Computed values

compound & symmetry & theory & result \\
\hline
YHf$_2$Os$_3$ & P4/mmm & DFT (r2SCAN) & density 15.73 g/cm³; energy above competing phases 69 meV/atom; cohesive energy 7.41 eV/atom; states at Fermi level 0.29 per eV per atom \\
Ba$_2$MnZnSb$_2$F$_2$ & P-4m2 & DFT (r2SCAN) & density 5.75 g/cm³; energy above competing phases -2 meV/atom; cohesive energy 4.00 eV/atom \\